PbSb2O6 (lead metaantimonate) [P-31m] by DFT-PBEsol => unit cell volume (Z = 1) 132.2 Å³